Computed values

B1 lead(II) telluride, F at the Te position / DD-RSH-CAM / transition level above valence band (+1/0) 0.93 eV / transition level below conduction band (+1/0) 0.00 eV
tetragonal YOF (P4/nmm), electrons / HSE06 with spin–orbit coupling / Seebeck coefficient at 900 K (doping 1e+18 per cm³) -705 μV/K / Seebeck coefficient at 900 K (doping 1e+19 per cm³) -509 μV/K / Seebeck coefficient at 900 K (doping 1e+20 per cm³) -327 μV/K / Seebeck coefficient at 900 K (doping 1e+21 per cm³) -192 μV/K
AgF (silver(I) fluoride) (Pm-3m, No. 221) / HSE06 with spin–orbit coupling / undoped conductivity over relaxation time (900 K) 0.010 ×10¹⁸ per Ω m s
TlCaMnBr6 (P-3, No. 147) / r2SCAN+U+rVV10 / mean electron mass 3.70 m_e
Ga2AlTe3 (C2/m, No. 12) / r2SCAN+rVV10 and r2SCAN / electron Frohlich coupling 0.276 / electron polaron binding 7.0 meV / electron polaron mass 0.26 m_e / mean longitudinal polar phonon 25 meV
ZrGeSe3S (Cmc2_1, No. 36) / HSE06 with spin–orbit coupling / undoped conductivity over relaxation time (600 K) 3.2e-05 ×10¹⁸ per Ω m s / undoped conductivity over relaxation time (900 K) 0.0032 ×10¹⁸ per Ω m s
Ag2In2GeS6 (Cc, No. 9) / r2SCAN / elastic constant (C44) 16.8 GPa / elastic constant (C55) 19.1 GPa / elastic constant (C66) 17.4 GPa / elastic constant (C15) -3.6 GPa / elastic constant (C25) -0.2 GPa / elastic constant (C35) -2.6 GPa
Fe19Si12O48 (P-1, No. 2) / r2SCAN+U / density 4.13 g/cm³ / energy above competing phases 41 meV/atom
Ca2AsPO7 (Cm, No. 8) / HSE06 / calculated band gap 6.22 eV
Sn2Ge2Si3C (Pm, No. 6) / SevenNet-l3i5 (machine-learned potential) / bulk modulus 67 GPa
La2PdPt3Sn4 (P-4m2, No. 115) / r2SCAN / states at the Fermi level 0.51 per eV per atom
NdMnB4 (Pbam, No. 55) / r2SCAN / mean Bader basin volume (Nd) 15.8 Å³ / mean Bader basin volume (Mn) 10.1 Å³ / mean Bader basin volume (B) 9.3 Å³
Th3P4-type La3Te4 / r2SCAN+rVV10 / mean Bader charge (La) 1.63 e / mean Bader charge (Te) -1.22 e
LiBiS2 (R-3m) / r2SCAN / bulk modulus 46 GPa
Mg2Zn2Se3Te (C2, No. 5) / PBEsol / hole mass (harmonic mean over directions) 0.386 m_e
MgMnTe4 (P21/c) / r2SCAN+rVV10 / electron mass (at 14° from [10−1]) 0.83 m_e / electron mass (along b) 0.94 m_e / electron mass (at 14° from [101]) 1.3 m_e
Y2Pd2B2CN (P4mm) / r2SCAN / energy of formation -0.90 eV/atom
Ba2ZnPuS5 (Cmc2_1, No. 36) / r2SCAN+rVV10 shifted to the HSE06 gap / refractive index at 589 nm (along a) 2.69 / refractive index at 589 nm (along b) 2.57 / refractive index at 589 nm (along c) 2.44
Ag5Au4Al2 (P2/m, No. 10) / r2SCAN / states at the Fermi level per eV per atom of its element (Ag 4d) 0.035 / states at the Fermi level per eV per atom of its element (Au 5d) 0.078 / states at the Fermi level per eV per atom of its element (Al 3p) 0.30
Nb2IrPd2 (Immm, No. 71) / r2SCAN / unscreened plasma energy of free electrons 5.69 eV / least unscreened plasma energy over polarisations 3.22 eV / lowest plasmon 12.20 eV / sunlight absorbed by an opaque piece 38 % / daylight through a 10 nm film 17 % / width of hyperbolic range 0.00 eV
Mg5Rh4Pt (P4/mmm, No. 123) / r2SCAN / mean Bader basin volume (Mg) 5.1 Å³ / mean Bader basin volume (Rh) 24.3 Å³ / mean Bader basin volume (Pt) 25.9 Å³
KScIn2Br6 (R3, No. 146) / HSE06 / lowest optical phonon at the zone centre (negative if imaginary) 34.68 cm⁻¹
C6H17PN2O5 (P-1, No. 2) / HSE06+D3 / density 1.562 g/cm³ / mean distance to the nearest neighbour 1.121 Å / lattice constant a 6.758 Å / lattice constant b 8.819 Å / lattice constant c 9.109 Å / mean distance from the P site to its 4 nearest neighbours 1.538 Å
(010) CrB-type calcium monosilicide surface (Cmcm, No. 63), Ca-terminated, with Si beneath / r2SCAN / work function 1.90 eV